DFT results

PET-OMat-S (machine-learned potential) predicts that intermetallic ZrTiAl6 (P4/nmm, #129) (superlattice period 2 + 2) has an isotropic shear modulus μ (Hill approximation) of 74.25 GPa, a modulus of elasticity (Hill average) of 179.2 GPa, a VRH Poisson's ratio of 0.207, a longitudinal sound velocity vl (polycrystalline) of 7.313 km s⁻¹, an isotropic aggregate VS of 4.445 km s⁻¹ and a Debye temperature derived from elastic moduli of 572.9 K.
DFT-PBEsol predicts that Cs2VOF5 (I4mm, #107) has an isotropic shear modulus μ (Hill approximation) of 6.21 GPa, a modulus of elasticity (Hill average) of 16.55 GPa, a stiffness matrix element C11 of 25.24 GPa, a stiffness matrix element C12 of 12.41 GPa and a stiffness matrix element C13 of 12.43 GPa.